DFT results

| compound | space group | functional | remark | result | measured |
|---|---|---|---|---|---|
| SrMoO$_{4}$ | P2$_{1}$/c | r2SCAN | - | optical permittivity ε$_{opt}$ 3.23; ionic part of the relative permittivity 5.84; refr. index 1.80; birefringence Δn 0.061; reflectivity below the band gap 0.081; high-frequency polarizability α$_{∞}$ 9.50 Å³ per formula unit | SrMoO4 (I41/a): refractive index = 1.91 (at 589 nm) |
| rock-salt CaSe | Fm-3m | BLYP | - | optical permittivity ε$_{opt}$ 5.39 | electronic permittivity = 5.04 (rock-salt) |
| Ti3O5F | P-1 | HSE06 | - | optical permittivity ε$_{opt}$ 5.16; refr. index 2.27; birefringence Δn 0.320; reflectivity below the band gap 0.151; high-frequency polarizability α$_{∞}$ 13.6 Å³ per formula unit | - |
| Sr$_{2}$FeO$_{3}$Cl | P4/nmm | r²SCAN+U and HSE06 | - | optical permittivity ε$_{opt}$ 3.86; ionic part of the relative permittivity 11.1; refr. index 1.97; birefringence Δn 0.090; reflectivity below the band gap 0.106; high-frequency polarizability α$_{∞}$ 12.9 Å³ per formula unit | - |
| chalcopyrite ZnGeP$_{2}$ | - | r2SCAN | - | optical permittivity ε$_{opt}$ 10.6; ionic part of the relative permittivity 1.63; refr. index 3.25; birefringence Δn 0.040; reflectivity below the band gap 0.280; high-frequency polarizability α$_{∞}$ 14.5 Å³ per formula unit | electronic permittivity = 10.07 (chalcopyrite), refractive index = 3.09 (chalcopyrite), size of the birefringence = 0.039 (single crystal, positive (ne > no)) |
| TaVO$_{5}$ | P4/n | HSE06 | - | optical permittivity ε$_{opt}$ 4.60; refr. index 2.14; birefringence Δn 0.199; reflectivity below the band gap 0.132; high-frequency polarizability α$_{∞}$ 11.8 Å³ per formula unit | - |
| PdAu$_{2}$F$_{8}$ | P2$_{1}$/c | r²SCAN and HSE06 | - | optical permittivity ε$_{opt}$ 3.01; ionic part of the relative permittivity 1.34; refr. index 1.73; birefringence Δn 0.298; reflectivity below the band gap 0.072; high-frequency polarizability α$_{∞}$ 15.1 Å³ per formula unit | - |
| Li2B10H10 | P6422 | r2SCAN | - | optical permittivity ε$_{opt}$ 2.81; ionic part of the relative permittivity 1.70; refr. index 1.67; birefringence Δn 0.027; reflectivity below the band gap 0.064; high-frequency polarizability α$_{∞}$ 18.8 Å³ per formula unit | - |
| La$_{2}$Hf$_{2}$O$_{5}$Se$_{2}$ | I4/mmm | HSE06 | - | optical permittivity ε$_{opt}$ 4.96; refr. index 2.23; birefringence Δn 0.109; reflectivity below the band gap 0.144; high-frequency polarizability α$_{∞}$ 27.7 Å³ per formula unit | - |
| Ba2InGaS5 | Cmc21 | HSE06 | - | optical permittivity ε$_{opt}$ 5.26; refr. index 2.29; birefringence Δn 0.110; reflectivity below the band gap 0.154; high-frequency polarizability α$_{∞}$ 31.9 Å³ per formula unit | - |
| Rb$_{2}$ZnI$_{4}$ | P2$_{1}$/m | r²SCAN and r²SCAN+rVV10 | has imaginary modes | optical permittivity ε$_{opt}$ 3.24; refr. index 1.80; birefringence Δn 0.025; reflectivity below the band gap 0.082; high-frequency polarizability α$_{∞}$ 30.1 Å³ per formula unit; highest polar longitudinal optical phonon frequency 198 cm⁻¹ | - |
| LaIrF$_{6}$ | Fm-3m | HSE06 | - | optical permittivity ε$_{opt}$ 2.20; refr. index 1.48; birefringence Δn 0.000; reflectivity below the band gap 0.038; high-frequency polarizability α$_{∞}$ 11.0 Å³ per formula unit | - |
| Mn$_{2}$GeS$_{4}$ | Pnma | HSE06 | - | optical permittivity ε$_{opt}$ 5.98; refr. index 2.45; birefringence Δn 0.158; reflectivity below the band gap 0.176; high-frequency polarizability α$_{∞}$ 21.1 Å³ per formula unit | - |
| Ba$_{3}$Y$_{2}$Ag$_{2}$O$_{5}$Te$_{2}$ | Cmc2$_{1}$ | r2SCAN | - | optical permittivity ε$_{opt}$ 5.56; lowest zone-centre optical mode frequency 30 cm⁻¹; max. Gamma-point phonon frequency (incl. LO/TO splitting) 698 cm⁻¹ | - |
| Ba$_{2}$AgCuS$_{2}$F$_{2}$ | P-4m2 | r2SCAN | has imaginary modes | optical permittivity ε$_{opt}$ 4.83; refr. index 2.20; birefringence Δn 0.278; reflectivity below the band gap 0.140; high-frequency polarizability α$_{∞}$ 21.6 Å³ per formula unit; highest polar longitudinal optical phonon frequency 361 cm⁻¹ | - |
| CrBr$_{2}$F$_{2}$ | Cmmm | r²SCAN+U+rVV10 shifted to the HSE06 gap | - | optical permittivity ε$_{opt}$ 26.0; Δn(λ → ∞) 6.709; optical birefringence at 589 nm 1.829; energy at which direct absorption first reaches 1 per micrometre 1.07 eV; calculated offset of the absorption onset above the band gap 0.05 eV | - |